Simulation summary

Conduction electrons in C<sub>12</sub>H<sub>24</sub>CaCl<sub>2</sub>N<sub>6</sub>O<sub>7</sub> (space group C2) was studied in r2SCAN+SOC (remark: The electrons are so heavy that they may hop rather than move in bands, which the calculation assumes), where its Seebeck coefficient at 300 K (doping 1e+18 per cm³) equals -753 μV/K, its Seebeck coefficient at 300 K (doping 1e+19 per cm³) equals -555 μV/K, its Seebeck coefficient at 300 K (doping 1e+20 per cm³) equals -356 μV/K and its Seebeck coefficient at 300 K (doping 1e+21 per cm³) equals -149 μV/K.
Within HSE06+SOC, hole-type charge carriers in wolframite-type gallium niobate is found to have a Seebeck coefficient at 300 K (doping 1e+18 per cm³) of 738 μV/K, a Seebeck coefficient at 300 K (doping 1e+19 per cm³) of 540 μV/K, a Seebeck coefficient at 300 K (doping 1e+20 per cm³) of 344 μV/K and a Seebeck coefficient at 300 K (doping 1e+21 per cm³) of 164 μV/K.
Within HSE06+SOC, hole-type charge carriers in sodium copper arsenide (Na<sub>2</sub>CuAs) (space group Cmcm) is found to have a Seebeck coefficient at 300 K (doping 1e+18 per cm³) of 437 μV/K, a Seebeck coefficient at 300 K (doping 1e+19 per cm³) of 245 μV/K, a Seebeck coefficient at 300 K (doping 1e+20 per cm³) of 102 μV/K and a Seebeck coefficient at 300 K (doping 1e+21 per cm³) of 57 μV/K.
Hole-type charge carriers in calcium orthovanadate (Ca<sub>3</sub>V<sub>2</sub>O<sub>8</sub>) (space group C2/m) was studied in HSE06+SOC, where its Seebeck coefficient at 300 K (doping 1e+18 per cm³) equals 688 μV/K, its Seebeck coefficient at 300 K (doping 1e+19 per cm³) equals 490 μV/K, its Seebeck coefficient at 300 K (doping 1e+20 per cm³) equals 296 μV/K and its Seebeck coefficient at 300 K (doping 1e+21 per cm³) equals 132 μV/K.
Within HSE06+SOC, holes in Ca3Cu2Zn2As4 (space group P-3m1) is found to have a Seebeck coefficient at 300 K (doping 1e+18 per cm³) of 333 μV/K, a Seebeck coefficient at 300 K (doping 1e+19 per cm³) of 166 μV/K and a Seebeck coefficient at 300 K (doping 1e+20 per cm³) of 65 μV/K.
Hole-type charge carriers in wolframite indium niobate was studied in r2SCAN+SOC, where its Seebeck coefficient at 300 K (doping 1e+18 per cm³) equals 701 μV/K, its Seebeck coefficient at 300 K (doping 1e+19 per cm³) equals 504 μV/K, its Seebeck coefficient at 300 K (doping 1e+20 per cm³) equals 312 μV/K and its Seebeck coefficient at 300 K (doping 1e+21 per cm³) equals 155 μV/K.
Holes in HoMgIn (space group P-62m) was studied in HSE06, where its Seebeck coefficient at 300 K (doping 1e+18 per cm³) equals -12 μV/K, its Seebeck coefficient at 300 K (doping 1e+19 per cm³) equals -12 μV/K, its Seebeck coefficient at 300 K (doping 1e+20 per cm³) equals -12 μV/K and its Seebeck coefficient at 300 K (doping 1e+21 per cm³) equals 13 μV/K.
Hole-type charge carriers in antifluorite magnesium germanide (space group Fm-3m) was studied in HSE06+SOC, where its Seebeck coefficient at 300 K (doping 1e+18 per cm³) equals 492 μV/K, its Seebeck coefficient at 300 K (doping 1e+19 per cm³) equals 301 μV/K, its Seebeck coefficient at 300 K (doping 1e+20 per cm³) equals 143 μV/K and its Seebeck coefficient at 300 K (doping 1e+21 per cm³) equals 44 μV/K.
Within r2SCAN+SOC, conduction electrons in magnesium sulphide (MgS) (space group R3m) is found to have a Seebeck coefficient at 300 K (doping 1e+18 per cm³) of -330 μV/K, a Seebeck coefficient at 300 K (doping 1e+19 per cm³) of -146 μV/K and a Seebeck coefficient at 300 K (doping 1e+20 per cm³) of -39 μV/K.
Hole-type charge carriers in calcium tin selenide (Ca<sub>4</sub>SnSe<sub>5</sub>) (space group C2/m) was studied in r2SCAN+SOC, where its Seebeck coefficient at 300 K (doping 1e+18 per cm³) equals 610 μV/K, its Seebeck coefficient at 300 K (doping 1e+19 per cm³) equals 412 μV/K, its Seebeck coefficient at 300 K (doping 1e+20 per cm³) equals 221 μV/K and its Seebeck coefficient at 300 K (doping 1e+21 per cm³) equals 74 μV/K.
Conduction electrons in zirconium tin fluoride (ZrSnF<sub>6</sub>) (space group P2/c) was studied in r2SCAN+SOC, where its Seebeck coefficient at 300 K (doping 1e+18 per cm³) equals -593 μV/K, its Seebeck coefficient at 300 K (doping 1e+19 per cm³) equals -396 μV/K, its Seebeck coefficient at 300 K (doping 1e+20 per cm³) equals -209 μV/K and its Seebeck coefficient at 300 K (doping 1e+21 per cm³) equals -63 μV/K.
Within r2SCAN+SOC, conduction electrons in barium phosphide (BaP<sub>10</sub>) (space group Cmc2<sub>1</sub>) is found to have a Seebeck coefficient at 300 K (doping 1e+18 per cm³) of -649 μV/K, a Seebeck coefficient at 300 K (doping 1e+19 per cm³) of -451 μV/K, a Seebeck coefficient at 300 K (doping 1e+20 per cm³) of -258 μV/K and a Seebeck coefficient at 300 K (doping 1e+21 per cm³) of -89 μV/K.
Within r2SCAN+SOC, hole-type charge carriers in tin phosphide (SnP<sub>4</sub>) (space group P2<sub>1</sub>/c) (remark: The undoped crystal's own electrons and holes change the coefficient by 10 μV/K or more up to 10²⁰ per cm³ at 300 K, up to 10²⁰ at 600 K and up to 10²¹ at 900 K, and the second set's often at heavier doping and lower temperature too. Those values, of which some even have their sign reversed, hang on the overlap, and on giving electrons and holes the same relaxation time. r2SCAN can close a real gap. HSE06 gives these bands no gap) is found to have a Seebeck coefficient at 300 K (doping 1e+18 per cm³) of -27 μV/K, a Seebeck coefficient at 300 K (doping 1e+19 per cm³) of -27 μV/K, a Seebeck coefficient at 300 K (doping 1e+20 per cm³) of -18 μV/K and a Seebeck coefficient at 300 K (doping 1e+21 per cm³) of 27 μV/K.
Within HSE06+SOC, conduction electrons in NaPTeO<sub>5</sub> (space group P-1) is found to have a Seebeck coefficient at 300 K (doping 1e+18 per cm³) of -595 μV/K, a Seebeck coefficient at 300 K (doping 1e+19 per cm³) of -398 μV/K, a Seebeck coefficient at 300 K (doping 1e+20 per cm³) of -208 μV/K and a Seebeck coefficient at 300 K (doping 1e+21 per cm³) of -63 μV/K.
Conduction electrons in germanium-III was studied in r2SCAN+SOC (remark: The undoped crystal's own electrons and holes change the coefficient by 10 μV/K or more up to 10¹⁸ per cm³ at 900 K, and the second set's often at heavier doping and lower temperature too. Those values hang on the gap, and on giving electrons and holes the same relaxation time. r2SCAN usually makes a gap too narrow. HSE06 gives these bands a gap of 0.93 eV), where its Seebeck coefficient at 300 K (doping 1e+18 per cm³) equals -330 μV/K, its Seebeck coefficient at 300 K (doping 1e+19 per cm³) equals -151 μV/K, its Seebeck coefficient at 300 K (doping 1e+20 per cm³) equals -63 μV/K and its Seebeck coefficient at 300 K (doping 1e+21 per cm³) equals -62 μV/K.
Hole-type charge carriers in CuInSeS (space group Cc) was studied in r2SCAN+SOC (remark: The undoped crystal's own electrons and holes change the coefficient by 10 μV/K or more up to 10¹⁸ per cm³ at 300 K, up to 10¹⁹ at 600 K and up to 10²⁰ at 900 K, and the second set's often at heavier doping and lower temperature too. Those values, of which some even have their sign reversed, hang on the gap, and on giving electrons and holes the same relaxation time. r2SCAN usually makes a gap too narrow. HSE06 gives these bands a gap of 1.00 eV), where its Seebeck coefficient at 300 K (doping 1e+18 per cm³) equals 549 μV/K, its Seebeck coefficient at 300 K (doping 1e+19 per cm³) equals 381 μV/K, its Seebeck coefficient at 300 K (doping 1e+20 per cm³) equals 207 μV/K and its Seebeck coefficient at 300 K (doping 1e+21 per cm³) equals 76 μV/K.
Conduction electrons in bismuth indium oxide (Bi<sub>3</sub>InO<sub>7</sub>) (space group C222<sub>1</sub>) was studied in HSE06+SOC, where its Seebeck coefficient at 300 K (doping 1e+18 per cm³) equals -660 μV/K, its Seebeck coefficient at 300 K (doping 1e+19 per cm³) equals -474 μV/K, its Seebeck coefficient at 300 K (doping 1e+20 per cm³) equals -279 μV/K and its Seebeck coefficient at 300 K (doping 1e+21 per cm³) equals -95 μV/K.
Within HSE06+SOC, conduction electrons in lithium tantalum oxide (LiTaO<sub>2</sub>) (space group P6<sub>3</sub>/mmc) is found to have a Seebeck coefficient at 300 K (doping 1e+18 per cm³) of -601 μV/K, a Seebeck coefficient at 300 K (doping 1e+19 per cm³) of -404 μV/K, a Seebeck coefficient at 300 K (doping 1e+20 per cm³) of -222 μV/K and a Seebeck coefficient at 300 K (doping 1e+21 per cm³) of -110 μV/K.
Electrons in K2H7P3O9 (space group P-1) was studied in r2SCAN+SOC, where its Seebeck coefficient at 300 K (doping 1e+18 per cm³) equals -681 μV/K, its Seebeck coefficient at 300 K (doping 1e+19 per cm³) equals -483 μV/K, its Seebeck coefficient at 300 K (doping 1e+20 per cm³) equals -284 μV/K and its Seebeck coefficient at 300 K (doping 1e+21 per cm³) equals -80 μV/K.
Conduction electrons in strontium calcium oxide (SrCa<sub>4</sub>O<sub>5</sub>) (space group C2/m) was studied in HSE06+SOC, where its Seebeck coefficient at 300 K (doping 1e+18 per cm³) equals -524 μV/K, its Seebeck coefficient at 300 K (doping 1e+19 per cm³) equals -327 μV/K, its Seebeck coefficient at 300 K (doping 1e+20 per cm³) equals -146 μV/K and its Seebeck coefficient at 300 K (doping 1e+21 per cm³) equals -40 μV/K.
Holes in Sc2Zr8O19 (space group P-4m2) was studied in r2SCAN+SOC (remark: The holes are so heavy that they may hop rather than move in bands, which the calculation assumes), where its Seebeck coefficient at 300 K (doping 1e+18 per cm³) equals 686 μV/K, its Seebeck coefficient at 300 K (doping 1e+19 per cm³) equals 487 μV/K and its Seebeck coefficient at 300 K (doping 1e+20 per cm³) equals 290 μV/K.
Within r2SCAN+SOC, holes in Ag2In2Se3S (space group C2) (remark: The undoped crystal's own electrons and holes change the coefficient by 10 μV/K or more up to 10¹⁸ per cm³ at 600 K and up to 10¹⁹ at 900 K, and the second set's often at heavier doping and lower temperature too. Those values, of which some even have their sign reversed, hang on the gap, and on giving electrons and holes the same relaxation time. r2SCAN usually makes a gap too narrow. HSE06 gives these bands a gap of 1.15 eV) is found to have a Seebeck coefficient at 300 K (doping 1e+18 per cm³) of 442 μV/K, a Seebeck coefficient at 300 K (doping 1e+19 per cm³) of 258 μV/K, a Seebeck coefficient at 300 K (doping 1e+20 per cm³) of 129 μV/K and a Seebeck coefficient at 300 K (doping 1e+21 per cm³) of 61 μV/K.
Electrons in AgH3C5O3S (space group P-1) was studied in HSE06+SOC (remark: The electrons are so heavy that they may hop rather than move in bands, which the calculation assumes), where its Seebeck coefficient at 300 K (doping 1e+18 per cm³) equals -683 μV/K, its Seebeck coefficient at 300 K (doping 1e+19 per cm³) equals -484 μV/K, its Seebeck coefficient at 300 K (doping 1e+20 per cm³) equals -287 μV/K and its Seebeck coefficient at 300 K (doping 1e+21 per cm³) equals -93 μV/K.
Within r2SCAN+SOC, hole-type charge carriers in sodium palladium fluoride (Na<sub>2</sub>PdF<sub>4</sub>) (space group P2<sub>1</sub>/c) is found to have a Seebeck coefficient at 300 K (doping 1e+18 per cm³) of 743 μV/K, a Seebeck coefficient at 300 K (doping 1e+19 per cm³) of 544 μV/K, a Seebeck coefficient at 300 K (doping 1e+20 per cm³) of 346 μV/K and a Seebeck coefficient at 300 K (doping 1e+21 per cm³) of 148 μV/K.
Within r2SCAN+SOC, hole-type charge carriers in lutetium bismuth oxide (LuBiO<sub>3</sub>) (space group C2/c) (remark: The holes are so heavy that they may hop rather than move in bands, which the calculation assumes) is found to have a Seebeck coefficient at 300 K (doping 1e+18 per cm³) of 788 μV/K, a Seebeck coefficient at 300 K (doping 1e+19 per cm³) of 589 μV/K, a Seebeck coefficient at 300 K (doping 1e+20 per cm³) of 391 μV/K and a Seebeck coefficient at 300 K (doping 1e+21 per cm³) of 191 μV/K.
Within HSE06+SOC, hole-type charge carriers in strontium calcium bismuth selenide (Sr<sub>2</sub>Ca<sub>2</sub>Bi<sub>2</sub>Se) (space group I4/mmm) is found to have a Seebeck coefficient at 300 K (doping 1e+20 per cm³) of 71 μV/K.
Within HSE06+SOC, hole-type charge carriers in calcium metatantalate (CaTa<sub>2</sub>O<sub>6</sub>) (space group Pnma) (remark: The holes are so heavy that they may hop rather than move in bands, which the calculation assumes) is found to have a Seebeck coefficient at 300 K (doping 1e+18 per cm³) of 744 μV/K, a Seebeck coefficient at 300 K (doping 1e+19 per cm³) of 546 μV/K, a Seebeck coefficient at 300 K (doping 1e+20 per cm³) of 350 μV/K and a Seebeck coefficient at 300 K (doping 1e+21 per cm³) of 165 μV/K.
Within r2SCAN+SOC, hole-type charge carriers in La<sub>2</sub>Cu<sub>2</sub>O<sub>2</sub>SeS (space group P4mm) is found to have a Seebeck coefficient at 300 K (doping 1e+18 per cm³) of 566 μV/K, a Seebeck coefficient at 300 K (doping 1e+19 per cm³) of 371 μV/K, a Seebeck coefficient at 300 K (doping 1e+20 per cm³) of 198 μV/K and a Seebeck coefficient at 300 K (doping 1e+21 per cm³) of 65 μV/K.
Within r2SCAN+SOC, hole-type charge carriers in barium palladium hydride (Ba<sub>2</sub>PdH<sub>4</sub>) (space group Pnma) is found to have a Seebeck coefficient at 300 K (doping 1e+18 per cm³) of 643 μV/K, a Seebeck coefficient at 300 K (doping 1e+19 per cm³) of 445 μV/K, a Seebeck coefficient at 300 K (doping 1e+20 per cm³) of 255 μV/K and a Seebeck coefficient at 300 K (doping 1e+21 per cm³) of 98 μV/K.
Hole-type charge carriers in barium zinc oxysulfide (BaZnOS) (space group Cmcm) was studied in HSE06+SOC, where its Seebeck coefficient at 300 K (doping 1e+18 per cm³) equals 489 μV/K, its Seebeck coefficient at 300 K (doping 1e+19 per cm³) equals 294 μV/K, its Seebeck coefficient at 300 K (doping 1e+20 per cm³) equals 122 μV/K and its Seebeck coefficient at 300 K (doping 1e+21 per cm³) equals 34 μV/K.
Within HSE06+SOC, conduction electrons in barium bismuth oxide (Ba<sub>4</sub>Bi<sub>2</sub>O<sub>9</sub>) (space group P-1) is found to have a Seebeck coefficient at 300 K (doping 1e+18 per cm³) of -464 μV/K, a Seebeck coefficient at 300 K (doping 1e+19 per cm³) of -270 μV/K, a Seebeck coefficient at 300 K (doping 1e+20 per cm³) of -108 μV/K and a Seebeck coefficient at 300 K (doping 1e+21 per cm³) of -24 μV/K.
Hole-type charge carriers in cubic STO was studied in r2SCAN+SOC, where its Seebeck coefficient at 300 K (doping 1e+18 per cm³) equals 716 μV/K, its Seebeck coefficient at 300 K (doping 1e+19 per cm³) equals 518 μV/K, its Seebeck coefficient at 300 K (doping 1e+20 per cm³) equals 322 μV/K and its Seebeck coefficient at 300 K (doping 1e+21 per cm³) equals 146 μV/K.